Computed values

When C6H18AsCl2NSi2 [P-1] is calculated with r2SCAN+rVV10, the electrons per atom (filled shells, Cl 3p) is 5.3 and the band centre from the valence band top (filled shells, Cl 3p) is -2.20 eV.